[r²SCAN+D4] Ag₂BiTeI₃ (No. 38): magnetic moment = 0.0 μB/atom
[GW (G0W0@PBE)] zinc-blende beryllium telluride: theoretical band gap = 2.8 eV [measured: band gap = 2.8 eV (indirect)]